- Ca2Rh2Sn3 in C2/m: r2SCAN meta-GGA energy above the convex hull 44 meV per atom, cohesive energy 4.22 eV per atom, density of states at the Fermi level 0.45 per eV per atom, bare Sommerfeld coefficient 7.35 mJ/(mol K²), ρ 6.79 g/cc, ΔE_f with SOC -0.674 eV per atom
- Nb6Ru2Al in C2/m: r2SCAN meta-GGA energy above the convex hull 42 meV per atom, cohesive energy 6.39 eV per atom, density of states at the Fermi level 0.55 per eV per atom, bare Sommerfeld coefficient 11.79 mJ/(mol K²), ρ 8.79 g/cc